Calculated properties

[PBEsol+DMFT] W2VTe4Se2 (P3m1): Sommerfeld constant = 20.997 mJ/(mol K²)